Calculated properties

According to DFT-PBEsol, CuAu-ordered Ga2PAs has a unit cell volume (4 atoms) of 85.32 Å³ and a volume per atom of 21.33 Å³.

According to PET-MAD-S 1.6 (machine-learned potential), Pb2CaMoO6 [Fm-3m] has a unit cell volume (Z = 4) of 566.9 Å³.